Simulation summary

With r²SCAN, we obtain for layered perovskite Sr2RuO4 (I4/mmm) a unit cell volume (14 atoms) of 189.8 Å³ and a volume per atom of 13.55 Å³.

With PET-OMat-S (machine-learned potential), we obtain for ordered W0.5Mo0.5Al5 (P312) a unit cell volume of 184.6 Å³, a number of atoms in the cell of 12 and a volume per atom of 15.38 Å³.

Calculations on Zr8B5AsN4 (P-3m1) with r²SCAN yield a unit cell volume of 447.8 Å³ and a number of atoms in the cell of 36.

With r2SCAN+rVV10, we obtain for C8H10N2 (P21/c) a unit cell volume (40 atoms) of 333.5 Å³.

Calculations on Fr2HfF6 (P-3m1) with r2SCAN-L yield a unit cell volume of 182.4 Å³ and a number of atoms in the cell of 9.

Calculations on NiPt (R-3m) with PBE yield a unit cell volume (hexagonal axes, 6 atoms) of 81.37 Å³ and a volume per atom of 13.56 Å³.

With MACE-MPA-0 (machine-learned potential), we obtain for ZnIr2Ga (Fm-3m) a unit cell volume (Z = 4) of 223.6 Å³ and a volume per atom of 13.97 Å³.

With r2SCAN+rVV10, we obtain for CaYAgZn (F-43m) a unit cell volume (16 atoms) of 372.8 Å³ and a volume per atom of 23.30 Å³.

With r²SCAN, we obtain for Ga4BiAs2Sb (Pmm2) a unit cell volume of 211.4 Å³ and a number of atoms in the cell of 8.

Calculations on MgZn3S4 (Pm) with r²SCAN yield a unit cell volume of 162.4 Å³ and a number of atoms in the cell of 8.

Calculations on Ba3SnO4 (I4/mmm) with HISS yield a unit cell volume of 310.9 Å³ and a number of atoms in the cell of 16.

With PBEsol, we obtain for Au2Cu (C2/m) a unit cell volume of 90.91 Å³ and a number of atoms in the cell of 6.

With r²SCAN, we obtain for HfNbGaC (P63mc) a unit cell volume of 121.8 Å³, a number of formula units Z of 2 and a volume per atom of 15.22 Å³.

Calculations on HfNi2Sb (Fm-3m) with PBEsol yield a unit cell volume (Z = 4) of 240.2 Å³ and a volume per atom of 15.01 Å³.

Calculations on CaTiGeO5 (P21/c) with r²SCAN yield a unit cell volume of 387.8 Å³ and a number of atoms in the cell of 32.

With PBEsol, we obtain for Rh3Zn (Imm2) a unit cell volume of 107.4 Å³ and a number of formula units Z of 2.

With r²SCAN, we obtain for ScIr2Si4 (Pnma) a unit cell volume of 419.2 Å³ and a number of formula units Z of 4.

Calculations on Ag2BiGaS4 (I-4) with HSE06 yield a unit cell volume of 400.3 Å³ and a number of formula units Z of 2.

With r2SCAN+rVV10, we obtain for Y2OTe2 (C2/m) a unit cell volume of 488.0 Å³, a number of formula units Z of 4 and a volume per atom of 24.40 Å³.

Calculations on Ag2GeTe2S (Cmc21) with r2SCAN+rVV10 yield a unit cell volume of 657.4 Å³ and a number of atoms in the cell of 24.

With PBEsol, we obtain for MgNiN (P4/mmm) a unit cell volume (Z = 1) of 34.11 Å³.

Calculations on FeN (Cmcm) with r²SCAN yield a unit cell volume (Z = 12) of 281.0 Å³.

With PET-MAD-S 1.6 (machine-learned potential), we obtain for TiAl2Si (Cmcm) a unit cell volume (16 atoms) of 244.9 Å³.

Calculations on Ta3Mo5 (Fmmm) with EAM (force field) yield a unit cell volume (Z = 4) of 523.3 Å³.

Calculations on NbRu (Cmmm) with PET-OMat-S (machine-learned potential) yield a unit cell volume of 64.49 Å³ and a number of atoms in the cell of 4.

Calculations on ordered KSn2Se2.5S1.5 (P1) with HSE06 yield a unit cell volume of 457.3 Å³ and a number of atoms in the cell of 14.

Calculations on Ag4SrP2 (R-3m) with PBE yield a unit cell volume (hexagonal axes) of 426.2 Å³, a number of formula units Z of 3 and a volume per atom of 20.30 Å³.

Calculations on SrRu2Ge2 (I4/mmm) with HSEsol yield a unit cell volume (10 atoms) of 186.3 Å³ and a volume per atom of 18.63 Å³.

With PET-MAD-S 1.6 (machine-learned potential), we obtain for ScGaF6 (Fm-3m) a unit cell volume of 474.3 Å³ and a number of formula units Z of 4.

With PBEsol, we obtain for chalcopyrite ZnGeAs2 (I-42d) a unit cell volume of 357.8 Å³ and a number of formula units Z of 4.

With r²SCAN, we obtain for Cs3TaTe2Po2 (Fmm2) a unit cell volume of 1627 Å³ and a number of atoms in the cell of 32.

Calculations on NbN (Cmcm) with MACE-MPA-0 (machine-learned potential) yield a unit cell volume of 87.16 Å³ and a number of atoms in the cell of 8.